Simulation summary

PET-OMAD-S (machine-learned potential) run on OSeSr2 [No. 123] finished: conventional cell volume (4 atoms) = 96.85 Å³, volume per atom = 24.21 Å³
GFN1-xTB (tight binding) run on MoSSe [No. 187] (remark: doubtful: it relaxed to a cell whose proportions differ from the given one's by over 8%) finished: cell volume V = 113.9 Å³, number of atoms in the cell = 6, volume per atom = 18.98 Å³
PBEsol run on Fe2Ni4PdPt [No. 47] finished: unit cell volume (8 atoms) = 95.07 Å³
r2SCAN run on CsCrS2O8 [P-3] finished: unit cell volume = 179.0 Å³, number of atoms in the cell = 12
MS1 run on Al2NbTi [No. 123] finished: unit cell volume = 65.41 Å³, number of atoms in the cell = 4
PBE run on HgSeSn2Te2 [No. 156] finished: unit cell volume (Z = 1) = 179.1 Å³
r2SCAN run on CoPd2Sn3Te3 [No. 29] finished: unit cell volume = 1637 Å³, number of atoms in the cell = 72
r2SCAN run on GeSi2 [No. 141] finished: volume of the unit cell (12 atoms) = 250.6 Å³, volume per atom = 20.88 Å³
PBEsol run on GaN3ScY [No. 156] finished: cell volume = 139.0 Å³, number of formula units Z = 2
r2SCAN run on C3V2W [No. 190] finished: cell volume V = 116.0 Å³, number of formula units Z = 2
r2SCAN+D3(BJ) run on BaO6SSe [No. 146] finished: unit cell volume (hexagonal axes) = 581.7 Å³, number of formula units Z = 3
HSE06 run on AlLa4SSbSe [No. 2] finished: unit cell volume (16 atoms) = 484.7 Å³, volume per atom = 30.29 Å³